compound, space group, theory, field gradient Vzz (W) [×10²¹ V/m²], field gradient's asymmetry (W)
KLaMnWO₆, P2₁, r²SCAN+U, 3.50, 0.34